- monoclinic La₂Y₂Co (C2/m, no. 12): r²SCAN average Bader volume of La 32.7 Å^3, average Bader volume of Y 29.8 Å^3, average Bader volume of Co 29.7 Å^3
- Mg6AgSn (P-6m2): r²SCAN lightness in the CIE L*a*b* color space 92, CIE a* -2, b* coordinate in CIELAB colour space 1, CIELAB chroma C* 2
- monoclinic Ca₂Pt₆Ge (C2/m, no. 12): r²SCAN ρλ figure of merit along the worst transport axis 33.0 ×10⁻¹⁶ Ω m²
- rhombohedral ordered HTa₀.₅Nb₀.₅O₃ (R3, no. 146): HSE computed Eg (direct) 4.423 eV
- monoclinic BaZr₂O₅ (C2/m, no. 12): r²SCAN average phonon frequency of the Ba atoms 89 cm-1, average phonon frequency of the Zr atoms 232 cm-1, average phonon frequency of the O atoms 393 cm-1
- Cd2Zn3Se3Te2 (R3m), +0.5% biaxial strain in the (11-20) plane: HSE average volume per atom 27.9 Å3/atom
- monolayer GeS on Tl(0001): r²SCAN+rVV10 unrelaxed work of adhesion 0.480 J/m², interlayer distance 3.02 Å, work function Φ of the contact 3.62 eV, E_vac(with sheet) − E_vac(without sheet) 0.323 eV
- orthorhombic magnesium sulfide (Pmmn, no. 59), bismuth replacing magnesium (BiMg) (site 2 of 2), substituted fraction x = 1/24: rev-vdW-DF2 total magnetic moment per cell 1.008 Bohr magnetons
- rhombohedral In₃Ga₄P₄As₃ (R3m, no. 160): GGA-PBEsol heat of formation -0.26 eV atom⁻¹
- cubanite (CuFe₂S₃) (Pnma, no. 62): r²SCAN energy above the convex hull 0.0 meV/atom, cohesive energy of the solid 4.24 eV atom⁻¹, ρ 4.09 g/cm³; vs measured: density = 4.1 g/cm³ (cubanite)
- cubic Mn₂Co₂₁B₆ (Fm3̄m, no. 225), (100) facet, terminated by 2 Mn, with B beneath: r²SCAN work function Φ 3.94 eV
- BaY(BO3)2 (R-3): r²SCAN ρλ figure of merit along the worst transport axis 123 ×10⁻¹⁶ Ω m², transport spin polarisation -100 %
- orthorhombic NiAuGa (Cmcm, no. 63): r²SCAN DOS(EF) 0.40 per eV per atom
- orthorhombic Cd₂TlPN₄ (Pmn2₁, no. 31): GGA-PBEsol min. optical phonon freq. at Γ (imag. as negative) 67.45 cm-1
- orthorhombic Zr₃InN (Pmmm, no. 47): r²SCAN DOS(EF) 0.64 per eV per atom
- monoclinic NaSrMnBr₅ (C2/c, no. 15): r²SCAN+U+rVV10 conduction-band effective mass 0.42 m_0
- SrAl2S4 (Fddd): r²SCAN band gap pressure coefficient -46.9 meV/GPa, computed band-gap deformation potential dE_g/d ln V 2.00 eV, computed dE_g^dir/d ln V 1.69 eV, B 42.6 GPa
- hexagonal PbSi₃ (P6̄m2, no. 187): SCAN computed Eg 0.00 eV
- B2 RhAl (Pm-3m): r²SCAN lattice constant a 2.978 Å, ρ 8.169 g/cm³, average nearest-neighbor distance 2.579 Å, min. Rh–1NN distance 2.579 Å, maximum first-shell bond length around rhodium 2.579 Å; vs measured: a = 2.99 Å (CsCl type), density = 8.1 g/cm³ (X-ray)
- Sc8O3N5 (R-3m): r²SCAN Sc 3d orbital occupancy per atom 1.5, centroid of the occupied Sc 3d PDOS (EF = 0) -4.26 eV, O 2p orbital occupancy per atom 5.0, centroid of the occupied O 2p PDOS (EF = 0) -6.68 eV, N 2p orbital occupancy per atom 4.3, centroid of the occupied N 2p PDOS (EF = 0) -4.50 eV
- monoclinic BaNp₄O₁₂ (C2/m, no. 12): r²SCAN+U energy above the convex hull 92 meV/atom, ρ 7.00 g/cm³
- Fe3CoB4 (Pm): r²SCAN net magnetic moment μ 0.00 μB per atom
- monoclinic KCe(SO₄)₂·H₂O (P2₁/c, no. 14): r²SCAN+U separation of the two highest valence bands in the VBM spin channel 0.00 eV, energy distance to the opposite-spin VBM 2.31 eV
- orthorhombic UMo₂O₈ (Pban, no. 50): HSE computed smallest direct gap 1.17 eV, computed energy gap including spin-orbit interaction 1.09 eV